DFT results

- cadmium zinc oxide (Cd3ZnO4) [No. 215]: DFT (r2SCAN) elastic stiffness C11 129 GPa, elastic stiffness C12 111 GPa, elastic stiffness C44 34.0 GPa
- Sn3SbAs4 [No. 65]: DFT (r2SCAN) elastic stiffness C44 27.4 GPa, elastic stiffness C55 64.1 GPa, elastic stiffness C66 27.5 GPa
- Ca2Ag2Zn intermetallic [No. 127]: DFT (r2SCAN) elastic stiffness C11 38.0 GPa, elastic stiffness C12 38.9 GPa, elastic stiffness C13 39.4 GPa, elastic stiffness C33 56.7 GPa, elastic stiffness C44 21.7 GPa, elastic stiffness C66 20.1 GPa
- barium zirconium oxide (Ba4Zr3O10) [No. 139]: DFT (r2SCAN) elastic stiffness C11 276 GPa, elastic stiffness C12 72.0 GPa, elastic stiffness C13 76.0 GPa, elastic stiffness C33 244 GPa, elastic stiffness C44 61.6 GPa, elastic stiffness C66 78.8 GPa
- W3MoSe2S6 [P3m1]: r2SCAN+rVV10 and r2SCAN elastic stiffness C11 238 GPa, elastic stiffness C12 54.9 GPa, elastic stiffness C13 10.6 GPa, elastic stiffness C33 48.7 GPa, elastic stiffness C44 15.8 GPa, elastic stiffness C14 0.0 GPa
- TiPdPt2 intermetallic [No. 123]: DFT (r2SCAN) elastic stiffness C11 352 GPa, elastic stiffness C12 177 GPa, elastic stiffness C13 185 GPa, elastic stiffness C33 350 GPa, elastic stiffness C44 140 GPa, elastic stiffness C66 141 GPa
- bismuth iron gallium oxide (Bi2FeGaO6) [No. 1]: r2SCAN+U elastic stiffness C44 43.1 GPa, elastic stiffness C55 76.6 GPa, elastic stiffness C66 61.0 GPa, elastic stiffness C14 -12.3 GPa, elastic stiffness C15 -14.4 GPa, elastic stiffness C16 -12.3 GPa
- vanadium molybdenum silicide (V3Mo3Si2) [No. 155]: DFT (r2SCAN) elastic stiffness C11 421 GPa, elastic stiffness C12 146 GPa, elastic stiffness C13 151 GPa, elastic stiffness C33 415 GPa, elastic stiffness C44 146 GPa, elastic stiffness C14 12.9 GPa